Computed values

Formula & Space group & Case & Method & Remark & Result & experiment \\
\hline
Ba2YZrO6 & C2/m & at 10 GPa & MACE-MPA-0 (machine-learned potential) & - & V/N 15.2 Å^3/atom & - \\
AlCoCl$_{6}$ & C2 & - & DFT-LDA & - & calculated energy band gap 1.05 eV & - \\
Rb$_{2}$KGa$_{3}$F$_{12}$ & #166 & - & HSE & - & calculated energy band gap 8.00 eV & - \\
Sr3CaIrO6 & R-3c & (10-11) surface, ending in Sr over O, from the bulk band edges & r²SCAN & - & CBM depth below vacuum 3.01 eV & - \\
MnZnCl$_{4}$ & P2/m & - & r²SCAN+U+rVV10 & - & electron effective mass m$_{e}$* along the b direction 0.54 m_0; m$_{e}$* at 3° from a 0.58 m_0; m$_{e}$* at 3° from the ab-plane normal 1.0 m_0 & - \\
La$_{2}$AsBi & Fd$\bar{3}$m & - & r²SCAN & - & ΔH$_{f}$ -1.57 eV per atom & - \\
demicheleite-(I) (BiSI) & Pnma & on the r2SCAN+rVV10 structure & an optimally tuned hybrid with spin-orbit coupling & - & calculated energy band gap 1.93 eV & optical gap 1.64 eV (optical absorption) \\
FeMn$_{3}$Nb$_{2}$ & P6$_{3}$/mmc & - & r²SCAN & - & mass density 8.11 g/cc; atomisation energy per atom 4.56 eV per atom; electronic DOS g(E$_{F}$) 0.753 per eV per atom & - \\
B$_{2}$NAs & P$\bar{4}$m2 & 2.5 GPa & r²SCAN & - & lowest optical phonon frequency at Γ (imaginary shown as negative) 325.0 cm⁻¹ & - \\
a-Ta$_{20.8}$Hf$_{4.5}$La$_{1.5}$Te$_{3.3}$O$_{69.9}$ & - & - & r²SCAN+rVV10 & a learned potential made the glass & ρ 7.488 g/cc; tensile modulus 90.2 GPa; mean cationic coordination number ⟨CN⟩ 5.72; avg. bond length 2.021 angstrom; E$_{form}$ -2.96 eV per atom & - \\
TiIn$_{2}$CaO$_{6}$ & R3 & - & r²SCAN & signs depend on the cell's orientation & piezoelectric modulus d$_{11}$ -5.0 pC/N; piezoelectric modulus d$_{14}$ 8.5 pC/N; piezoelectric modulus d$_{15}$ -5.9 pC/N; piezoelectric modulus d$_{22}$ -1.9 pC/N; piezoelectric modulus d$_{31}$ 0.1 pC/N; piezoelectric modulus d$_{33}$ -2.5 pC/N & - \\
Cu2MgIn2S5 & Cm & - & r²SCAN shifted to the HSE06 gap & - & refractive index along the b axis at 589 nm 2.59; RI at 589 nm (40° from the c axis) 2.71; refractive index n at 24° from [100] (λ = 589 nm) 2.77 & - \\
AlMn$_{3}$MoAs$_{4}$ & P2$_{1}$/m & - & r²SCAN+rVV10 & - & mass density 6.60 g/cc; E$_{hull}$ (compound itself excluded from the hull) 100 meV atom⁻¹; atomisation energy per atom 3.95 eV per atom; electronic DOS g(E$_{F}$) 0.39 per eV per atom & - \\
Pd$_{2}$Y$_{7}$Se$_{2}$ & Imm2 & - & r²SCAN & - & shear modulus 30.1 GPa; tensile modulus 77.8 GPa; ν 0.29; mass density 5.81 g/cc; K 61.0 GPa; universal anisotropy index A^U 0.47 & - \\
InZnSb$_{2}$ & I$\bar{4}$2d & - & r²SCAN+rVV10 & - & absorption cross section per unit volume of a small sphere in water from 400 to 700 nm 10 μm²/μm³; absorption cross section per unit volume of a small sphere in water from 700 to 1350 nm 19 μm²/μm³ & - \\
Mg$_{2}$Ag$_{2}$AsO$_{6}$ & C2/m & - & r²SCAN & - & μ_Ag 0.17 μ_B & - \\
Hf6Os7Al16 & Fm-3m & - & r²SCAN & - & Hf quadrupolar asymmetry parameter η$_{Q}$ 0.00 & - \\
InCr5S8 & P1 & - & r²SCAN & - & electron density-of-states effective mass 2.5 m_0; N$_{c}$ at 300 K 9.9e+19 cm⁻³; separation between the lowest conduction band and the next one of the same spin 0.19 eV; effective hole mass 5.9 m_0; density of states effective mass of holes 8.4 m_0; effective density of states at the valence band edge at 300 K 6.1e+20 cm⁻³ & - \\
Ga$_{2}$Ir$_{3}$B & Pmm2 & - & r²SCAN & - & imaginary dielectric function ε$_{2}$ (interband only) at 3 eV 12; imaginary dielectric function ε$_{2}$ (interband only) at 5 eV 9.4 & - \\
AlFeAg$_{2}$O$_{4}$ & P$\bar{3}$m1 & - & r²SCAN+U & - & Θ$_{CW}$ 0.17 K & - \\
AlMo$_{4}$Ti & C2/m & - & EAM (force field) & - & V/N 16.1 Å^3/atom & - \\
Ta3Nb7 & C2/m & - & r²SCAN & - & Re ε$_{r}$ at 633 nm wavelength -2.0; absorptive part ε$_{2}$ of the complex permittivity for 633 nm light 13 & - \\
Nb5Ge3C & P63/mcm & (10-10) surface & r²SCAN & - & surface energy per unit area 2.11 J/m^2 & - \\
CaIn2S4 & Cccm & In on S's site, site 8l at 0.21 0.93 0 & r²SCAN with HSE06 band edges & further charges may be stable & unpaired electron count at charge +3 0.00; unpaired electron count at charge +1 0.00; unpaired electron count at charge 0 1; unpaired electron count at charge -1 0.00; unpaired electron count at charge -3 0.00 & - \\